r²SCAN gives Pt$_{2}$Ag$_{3}$ (space group Pm) a volume of the conventional unit cell of 163.0 Å³ and a number of formula units Z of 2. r²SCAN gives tetragonal zircon BVO (space group I4$_{1}$/amd) a conventional cell volume of 343.9 Å³ and a number of formula units Z of 4.